| Compound | Space group | Method | net magnetization [μ_B/atom] |
|---|---|---|---|
| RuCo2Ni2RhAl6 | Pmm2 | HISS | 0.18 |
| NbVNi6 | Pmm2 | r2SCAN | 0.00 |
| Fe2(P2O7)Cl2 | C2 | HSE06 | 0.00 |
| MnAmTeO6 | C2/c | r2SCAN+U | 1.11 |